Simulation summary

| Formula | Functional | Remark | φBn [eV] | φBp [eV] |
|---|---|---|---|---|
| Ti in contact with AlGaSb2(110) | r2SCAN with HSE06 band edges | this method failed a lab check: a barrier's change between two contacts on one III–V crystal; this method failed a lab check: a barrier's change between two nitrides or other such compounds on Si or Ge | 0.37 | 0.48 |